Q: What does HSE06 + spin-orbit coupling give for Ba2SrGa2As4 [C2/m]?
A: The relaxation-time-normalized electrical conductivity of the undoped crystal at room temperature is 0.00059 ×10¹⁸ per Ω m s, the relaxation-time-normalized electrical conductivity of the undoped crystal at 600 K is 0.12 ×10¹⁸ per Ω m s and the relaxation-time-normalized electrical conductivity of the undoped crystal at 900 K is 0.90 ×10¹⁸ per Ω m s.

Task: estimate the r2SCAN + spin-orbit coupling result for trigonal Mo2TiSe4S2 [No. 156] (remark: The undoped crystal's own electrons and holes change the coefficient by 10 μV/K or more up to 10²⁰ per cm³ at 300 K, up to 10²⁰ at 600 K and up to 10²¹ at 900 K, and the second set's often at heavier doping and lower temperature too. Those values, of which some even have their sign reversed, hang on the overlap, and on giving electrons and holes the same relaxation time. r2SCAN can close a real gap. HSE06 gives these bands a gap of 0.05 eV).
Answer: conductivity-to-relaxation-time ratio (undoped, a direction, 300 K) 13 ×10¹⁸ per Ω m s, conductivity-to-relaxation-time ratio (undoped, a direction, 600 K) 17 ×10¹⁸ per Ω m s and conductivity-to-relaxation-time ratio (undoped, a direction, 900 K) 23 ×10¹⁸ per Ω m s

Task: estimate the r2SCAN + spin-orbit coupling result for AsTeSe3 [P21/m] (remark: The undoped crystal's own electrons and holes change the coefficient by 10 μV/K or more up to 10²¹ per cm³ at 300 K, up to 10²¹ at 600 K and up to 10²¹ at 900 K, and the second set's often at heavier doping and lower temperature too. Those values, of which some even have their sign reversed, hang on the overlap, and on giving electrons and holes the same relaxation time. r2SCAN can close a real gap. HSE06 gives these bands no gap).
Answer: largest principal value of the undoped σ/τ tensor at room temperature 160 ×10¹⁸ per Ω m s, largest principal value of the undoped σ/τ tensor at 600 K 160 ×10¹⁸ per Ω m s, largest principal value of the undoped σ/τ tensor at 900 K 160 ×10¹⁸ per Ω m s, second-largest principal value of intrinsic σ/τ at room temperature 97 ×10¹⁸ per Ω m s, second-largest principal value of intrinsic σ/τ at 600 K 95 ×10¹⁸ per Ω m s and second-largest principal value of intrinsic σ/τ at 900 K 92 ×10¹⁸ per Ω m s

Q: What does r2SCAN + spin-orbit coupling give for monoclinic Tl4O3 [No. 11] (remark: The undoped crystal's own electrons and holes change the coefficient by 10 μV/K or more up to 10¹⁸ per cm³ at 900 K, and the second set's often at heavier doping and lower temperature too. Those values hang on the gap, and on giving electrons and holes the same relaxation time. r2SCAN usually makes a gap too narrow. HSE06 gives these bands a gap of 1.19 eV)?
A: The largest principal value of the undoped σ/τ tensor at 600 K is 0.0015 ×10¹⁸ per Ω m s, the largest principal value of the undoped σ/τ tensor at 900 K is 0.050 ×10¹⁸ per Ω m s, the second-largest principal value of intrinsic σ/τ at 600 K is 0.0011 ×10¹⁸ per Ω m s, the second-largest principal value of intrinsic σ/τ at 900 K is 0.038 ×10¹⁸ per Ω m s, the smallest principal value of intrinsic σ/τ at 600 K is 0.0010 ×10¹⁸ per Ω m s and the smallest principal value of intrinsic σ/τ at 900 K is 0.036 ×10¹⁸ per Ω m s.